DFT results

r2SCAN meta-GGA predicts that Y₂Sc₂Ga₂O in I4/mmm has a states at the Fermi level of 0.21 per eV per atom.
r2SCAN meta-GGA predicts that HfZr3C3N in R3m has a states at the Fermi level of 0.14 per eV per atom.
r2SCAN meta-GGA predicts that PdPtZn in Cm has a states at the Fermi level of 0.47 per eV per atom.
r2SCAN meta-GGA predicts that La₃Pd₇Ge₄ in C2/m has a states at the Fermi level of 0.48 per eV per atom.
r2SCAN meta-GGA gives Sr₆CaMg₅ in Cmmm a states at the Fermi level of 1.03 per eV per atom.
r2SCAN meta-GGA gives V₁₂WGe₃ in Pmmm a states at the Fermi level of 0.99 per eV per atom.
r2SCAN meta-GGA predicts that Ba₂IrPd₃Sb₄ in P-4m2 has a states at the Fermi level of 0.57 per eV per atom.
r²SCAN+rVV10 predicts that Ba₄Pd in P2/m has a states at the Fermi level of 0.48 per eV per atom.